Simulation summary

compound & functional & remark & insulator density [g/cm^3] & high-frequency dielectric constant of the insulator \\
\hline
film of a-Dy₀.₇Ta₀.₃O₁.₅₄N₀.₁₇ on GaAs & DFT-r2SCAN & a learned potential made the glass; this method failed its lab check & 8.126 & 4.046 \\
film of a-Sc₀.₅Ti₀.₅O₁.₀₇N₀.₄₆ on In₂AsP & DFT-r2SCAN & a learned potential made the glass; this method failed its lab check & 3.669 & 5.401 \\
film of a-Ta₂O₅ on Ge & DFT-r2SCAN & a learned potential made the glass; this method failed its lab check & 6.855 & 3.909 \\
film of a-B₂Hf₂O₇ on 4H-SiC & DFT-r2SCAN & a learned potential made the glass & 5.603 & 3.046 \\